{"formula": "RuIrO4(1 0 0)", "sg": "I4_1md", "case": "O-terminated, with RuIrO2 beneath", "xc": "r2SCAN", "work function [eV]": 5.68}